[r2SCAN+U] BaCuCo₂F₈ [No. 2]: distance to the convex hull = 109 meV per atom, density = 4.48 g/cm3
[r2SCAN+U] CsMn₂F₆ [No. 74]: distance to the convex hull = 0.0 meV per atom, density = 3.97 g/cm3
[r2SCAN meta-GGA] BaSr₂F₆ [No. 139]: distance to the convex hull = 14 meV per atom, cohesive energy per atom = 5.42 eV atom⁻¹, density = 4.54 g/cm3
[r2SCAN meta-GGA] LiScCr₂O₈ [No. 119]: distance to the convex hull = 10 meV per atom, cohesive energy per atom = 5.25 eV atom⁻¹, density = 3.42 g/cm3
[r2SCAN meta-GGA] Cm₂S₃ [No. 62]: distance to the convex hull = 0.0 meV per atom, cohesive energy per atom = 5.55 eV atom⁻¹, density = 8.54 g/cm3, M_tot = 0.00 μB per formula unit, formation energy with SOC = -2.242 eV atom⁻¹
[r2SCAN meta-GGA] Li2CuSiO4 [I-42m]: distance to the convex hull = 52 meV per atom, cohesive energy per atom = 5.08 eV atom⁻¹, density = 3.53 g/cm3
[r2SCAN+rVV10] C₁₃H₁₄N₂O₄ [No. 4]: distance to the convex hull = 193 meV per atom, cohesive energy per atom = 4.95 eV atom⁻¹, density = 1.53 g/cm3
[r2SCAN meta-GGA] MgTiIr₂ [No. 225]: distance to the convex hull = 0.0 meV per atom, cohesive energy per atom = 6.02 eV atom⁻¹, density = 13.02 g/cm3, formation energy with SOC = -0.844 eV atom⁻¹